{"compound": "intermetallic Ba4AuBi2", "space_group": "R-3m", "method": "r2SCAN+rVV10", "g(EF) [per eV per atom]": 0.65}
{"compound": "VFe11Si4 (vanadium iron silicide)", "space_group": "R-3m", "method": "r2SCAN", "g(EF) [per eV per atom]": 0.57}